Simulation summary

We ran GGA-PBEsol on LaSc3Co4Ge2Si2 (I4mm) and found that its unit cell volume is 389.6 Å³, its number of atoms in the cell is 24 and its volume per atom is 16.23 Å³.